DFT results

| Compound | Symmetry | Theory | Result |
|---|---|---|---|
| LaCe2YS4 | P2/m | r2SCAN | electrons per atom (filled shells, Y 4d) 2.0; electrons per atom (filled shells, S 3p) 4.5; band centre from the Fermi level (filled shells, S 3p) -4.89 eV |
| LaRh2Bi3 | Pmc2_1 | r2SCAN | electrons per atom (filled shells, Bi 6s) 1.8; band centre from the Fermi level (filled shells, Bi 6s) -11.04 eV; electrons per atom (filled shells, Bi 6p) 3.1; band centre from the Fermi level (filled shells, Bi 6p) -3.10 eV |
| Eu2Sc2Ge2O | I4/mmm | r2SCAN | electrons per atom (filled shells, Eu 5d) 1.5; band centre from the Fermi level (filled shells, Eu 5d) -2.93 eV; electrons per atom (filled shells, Eu 4f) 6.8; band centre from the Fermi level (filled shells, Eu 4f) -0.39 eV; electrons per atom (filled shells, Sc 3d) 1.6; band centre from the Fermi level (filled shells, Sc 3d) -2.93 eV |
| AgGe2SiP4 | Fmm2 | r2SCAN | electrons per atom (filled shells, P 3p) 3.7; band centre from the Fermi level (filled shells, P 3p) -4.49 eV |
| Ta2Co2Zn | P4/mbm | r2SCAN | electrons per atom (filled shells, Ta 5d) 4.3; band centre from the Fermi level (filled shells, Ta 5d) -2.78 eV; electrons per atom (filled shells, Co 3d) 7.9; band centre from the Fermi level (filled shells, Co 3d) -2.29 eV; electrons per atom (filled shells, Zn 3d) 9.9; band centre from the Fermi level (filled shells, Zn 3d) -7.25 eV |
| CuNiSeS | R3m | r2SCAN | electrons per atom (filled shells, S 3p) 4.8; band centre from the Fermi level (filled shells, S 3p) -3.88 eV |
| K4U3ZrS8 | R-3m | r2SCAN+rVV10 | electrons per atom (filled shells, S 3p) 4.7; band centre from the Fermi level (filled shells, S 3p) -4.22 eV |
| GdY15O24 | C2 | r2SCAN | electrons per atom (filled shells, Gd 5d) 1.2; band centre from the valence band top (filled shells, Gd 5d) -1.99 eV; electrons per atom (filled shells, Gd 4f) 7.1; band centre from the valence band top (filled shells, Gd 4f) -1.69 eV; electrons per atom (filled shells, Y 4d) 1.2; band centre from the valence band top (filled shells, Y 4d) -1.98 eV |